Ca₆ZrS₈ in #225 was studied in r2SCAN + spin-orbit coupling, where its conduction-band spin-splitting coefficient α equals 0.00 eV Å.